{"compound": "monoclinic hafnium zirconium sulfide Hf₂ZrS₆", "space_group": "C2/m, #12", "method": "PET-OMAD-S+D3(BJ) (machine-learned potential)", "cell volume V (Z = 2) [Å³]": 365.6}
{"compound": "orthorhombic Sr₂B₂O₅ (distrontium diborate)", "space_group": "Immm, #71", "method": "MACE-MPA-0 (machine-learned potential)", "conventional cell volume [Å³]": 289.7, "number of formula units Z": 2}